MACE-MPA-0 (machine-learned potential) gives PdPt3B2 [Pm] a unit cell volume of 80.07 Å³ and a number of formula units Z of 1.
optB88-vdW predicts that HfTi2Ga [P4/mmm] has a cell volume of 69.89 Å³ and a number of atoms in the cell of 4.
GGA-PBE predicts that La5B2N6 [C2/m] has a cell volume (Z = 2) of 406.9 Å³.
r²SCAN+rVV10 predicts that GaZrS3 [P3m1] has a volume of the conventional unit cell of 225.1 Å³ and a number of formula units Z of 2.
optB88-vdW gives half-Heusler NbRuSb [F-43m] a unit cell volume (Z = 4) of 240.4 Å³.
r²SCAN+rVV10 predicts that Zn2GaO3(NO3) [P-3] has a unit cell volume (60 atoms) of 720.6 Å³ and a volume per atom of 12.01 Å³.
GGA-PBE predicts that KNbN2 [Fd-3m] has a volume of the conventional unit cell of 702.4 Å³ and a number of atoms in the cell of 32.
GGA-PBEsol gives Pt3CuAl4 [Pmmm] a unit cell volume of 111.9 Å³, a number of formula units Z of 1 and a volume per atom of 13.99 Å³.
r²SCAN predicts that Ag4Cu3Al [I4/mmm] has a cell volume V (16 atoms) of 236.6 Å³.
r²SCAN gives YFe2S4 [P-1] a volume of the conventional unit cell (Z = 1) of 152.5 Å³.
r²SCAN+D4 predicts that Ra2SrCaBr8 [C2/m] has a conventional cell volume of 865.8 Å³, a number of formula units Z of 2 and a volume per atom of 36.07 Å³.
r²SCAN+rVV10+SOC gives BaTiF6 [Fm-3m] a conventional cell volume (32 atoms) of 706.2 Å³ and a volume per atom of 22.07 Å³.